Crystal; Symmetry; System; Functional; Remark; Result
SnGeO4; Cmmm; Sn vacancy; r²SCAN with HSE06 band edges; -; "no. of unpaired electrons for defect charge +3 1; no. of unpaired electrons for defect charge +2 0.00; no. of unpaired electrons for defect charge +1 1; no. of unpaired electrons for defect charge 0 0.00; no. of unpaired electrons for defect charge -3 1; no. of unpaired electrons for defect charge -4 0.00"
rhombohedral strontium cyanate (SrC₂O₂N₂); R3c, no. 161; point defect V_{O}, Wyck. 18b, frac. coords. 0.17 0.42 0.54; r²SCAN with HSE06 band edges; further charges may be stable; "no. of unpaired electrons for defect charge +2 0.00; no. of unpaired electrons for defect charge +1 1; no. of unpaired electrons for defect charge 0 0.00; no. of unpaired electrons for defect charge -1 1; no. of unpaired electrons for defect charge -2 0.00"
rhombohedral Al₃O₃N; R3̄m, no. 166; point defect N_{Al}, direct coordinates 0 0 0.37, Wyckoff symbol 6c; r²SCAN with HSE06 band edges; further charges may be stable; "no. of unpaired electrons for defect charge 0 0.00; no. of unpaired electrons for defect charge -1 1; no. of unpaired electrons for defect charge -2 2; no. of unpaired electrons for defect charge -3 1; no. of unpaired electrons for defect charge -4 0.00"
PrOBr; P4/nmm; interstitial O; r²SCAN+rVV10 with HSE06 band edges; further charges may be stable; "no. of unpaired electrons for defect charge +2 0.00; no. of unpaired electrons for defect charge 0 0.00; no. of unpaired electrons for defect charge -1 1; no. of unpaired electrons for defect charge -2 0.00"
monoclinic Ba₈In₈O₁₉; Cm, no. 8; point defect C_{O}, Wyck. 4b, frac. coords. 0.28 0.39 0.22; r²SCAN with HSE06 band edges; -; "no. of unpaired electrons for defect charge +4 0.00; no. of unpaired electrons for defect charge +3 1; no. of unpaired electrons for defect charge +2 0.00; no. of unpaired electrons for defect charge +1 1; no. of unpaired electrons for defect charge -2 0.00"
rhombohedral Sr₆CaHf(BO₃)₆; R3̄, no. 148; point defect V_{B}; r²SCAN with HSE06 band edges; further charges may be stable; "no. of unpaired electrons for defect charge +2 1; no. of unpaired electrons for defect charge +1 0.00; no. of unpaired electrons for defect charge 0 1; no. of unpaired electrons for defect charge -1 0.00; no. of unpaired electrons for defect charge -3 0.00"
orthorhombic strontium lutetium oxide (SrLu₂O₄); Pnma, no. 62; point defect Cl_{O}, direct coordinates 0.48 0.25 0.28, Wyckoff symbol 4c; r²SCAN with HSE06 band edges; further charges may be stable; "no. of unpaired electrons for defect charge +1 0.00; no. of unpaired electrons for defect charge 0 1"
hexagonal WMoSe₄; P6̄m2, no. 187; point defect Re_{Mo}; r²SCAN+rVV10 with HSE06 band edges; -; "no. of unpaired electrons for defect charge +1 0.00; no. of unpaired electrons for defect charge 0 1"